rhombohedral zinc aluminum oxide (ZnAl3O5) (R-3m); r²SCAN; net magnetic moment 0.00 μB per formula unit
monoclinic BaSi(PO4)2 (C2/m); r²SCAN; magnetic moment 0.00 μB per formula unit
orthorhombic niobium palladium selenide (Nb2Pd3Se8) (Pbam); r²SCAN; magnetic moment 0.00 μB/formula unit
monoclinic Sc4V2Ge3C3 (C2/c); r²SCAN; total magnetic moment 0.00 μB per formula unit
CdSb2 (I4122); r²SCAN+rVV10; total spin moment 0.00 μB per formula unit
KCd2BS4 (I-42m); r²SCAN+rVV10; total magnetic moment per formula unit 0.00 μB
orthorhombic manganese iron boride (MnFe3B) (Cmcm); r²SCAN; magnetic moment per formula unit 0.09 μB
tetragonal lanthanum molybdenum arsenide (La3MoAs5) (P4212); r²SCAN+rVV10; total spin moment per formula unit 0.00 μB
triclinic intermetallic Ca8In3 (P-1); r²SCAN; total magnetic moment 0.63 μB/formula unit
cubic manganese cobalt germanide (Mn2CoGe) (F-43m); LDA; total magnetic moment per formula unit 2.99 μB
monoclinic cesium vanadium sulfide (Cs4V2S5) (Cm); PBEsol (remark: another spin order may be lower); total magnetic moment 4.00 μB per formula unit
tetragonal intermetallic Co2NiPt7Pd2 (I4mm); HSE06 (remark: another spin order may be lower); total spin moment 8.32 μB per formula unit
monoclinic WOBr3 (C2); r²SCANh; magnetic moment 0.00 μB/formula unit
monoclinic intermetallic CoPd2Ni (P2/m); r²SCAN; total spin moment per formula unit 3.4 μB
orthorhombic Ni2FeO2(BO3) (Pbam); r²SCAN+U; net magnetic moment 3.00 μB/formula unit
trigonal CdGeTeSe (P3m1); r²SCAN+rVV10; magnetic moment 0.00 μB per formula unit